Computed values

| Compound | Space group | System | Theory | Remark | Result |
|---|---|---|---|---|---|
| In3GaO6 | R-3 | interstitial H | HSE06 | - | (+/0) donor level above the valence band 2.97 eV; (+/0) donor level below the conduction band 0.02 eV |
| Li₂O₂ | P6̄2m, #189 | missing Li atom, on the 3g position, fractional coordinates 0.64, 0, 0.5 | r2SCAN with HSE06 band edges | further charges may be stable | (0/−) acceptor level above the valence band 1.86 eV; (0/−) acceptor level below the conduction band 2.37 eV |
| Zn₂GeSiN₄ | I4̄, #82 | Al on the Si site | HSE06 | - | (+/0) donor level above the valence band 0.23 eV; (+/0) donor level below the conduction band 3.78 eV; (0/−) acceptor level above the valence band 0.48 eV; (0/−) acceptor level below the conduction band 3.52 eV |
| Ta₂MgO₆ | Pbcn, #60 | Co on the Mg site | r2SCAN with HSE06 band edges | further charges may be stable | (0/−) acceptor level above the valence band 4.89 eV; (0/−) acceptor level below the conduction band 0.87 eV |
| MgSn(BO3)2 | R-3 | Sb on Sn's site | HSE06 | - | (+/−) transition level above the valence band 4.04 eV; (+/−) transition level below the conduction band 1.80 eV |
| Nb₉O₂₅P | I4̄, #82 | F on the O site, on the 8g position, fractional coordinates 0.18, 0.78, 0.02 | r2SCAN with HSE06 band edges | further charges may be stable; By its imaginary polar vibration the perfect crystal would distort at 0 K, and these numbers are for the undistorted form | (+/0) donor level above the valence band 3.69 eV; (+/0) donor level below the conduction band 0.00 eV |
| InGeSe | R-3m | interstitial H | r2SCAN+rVV10 with HSE06 band edges | - | (+/−) transition level above the valence band 0.43 eV; (+/−) transition level below the conduction band 0.31 eV |
| bixbyite In2O3 | Ia-3 | Si on In's site next to interstitial F | PBE0 | the host may rearrange around Si_In–F_i(+1); Si_In–F_i(0) is lower with its parts further apart; Si_In–F_i can rearrange into a lower defect | (+/0) donor level above the valence band 1.85 eV |
| β-Si₃N₄ | - | Mg on the Si site next to O on the N site | HSE06 | - | (+/0) donor level above the valence band 0.03 eV; (+/0) donor level below the conduction band 5.75 eV; (0/−) acceptor level above the valence band 0.55 eV; (0/−) acceptor level below the conduction band 5.23 eV |
| cubic perovskite ZrBaO₃ | - | antisite Ba on the Zr sublattice | HSE06 | - | (0/2−) transition level above the valence band 1.46 eV; (0/2−) transition level below the conduction band 3.23 eV |
| wolframite-type TaGaO₄ | - | N on the O site, on the 4g position, fractional coordinates 0.27, 0.39, 0.42 | r2SCAN with HSE06 band edges | - | (3+/2+) triple donor level above the valence band 1.19 eV; (3+/2+) triple donor level below the conduction band 3.95 eV; (0/−) acceptor level above the valence band 2.30 eV; (0/−) acceptor level below the conduction band 2.84 eV |
| α-Bi₂O₅Se | Aem2, #39 | Mg on the Bi site, 4c site (0.38, 0.25, 0.47) | r2SCAN+rVV10 with HSE06 band edges | further charges may be stable | (0/−) acceptor level above the valence band 0.71 eV; (0/−) acceptor level below the conduction band 3.35 eV |